DFT results

Calculations on CsCl-type TiAu with CHGNet 0.3.0 (machine-learned potential) yield a unit cell volume (Z = 1) of 34.66 Å³ and a volume per atom of 17.33 Å³. With r2SCAN+rVV10, we obtain for SrCa$_{2}$SnN (P4/mmm) a unit-cell volume (5 atoms) of 124.2 Å³. With r2SCAN+rVV10, we obtain for La$_{2}$RhSi (Amm2) a unit cell volume of 197.7 Å³, a number of atoms in the cell of 8 and a volume per atom of 24.71 Å³. Calculations on 3R-ScCuO$_{2}$ with r2SCAN-L yield a cell volume V (hexagonal axes) of 153.7 Å³ and a number of formula units Z of 3.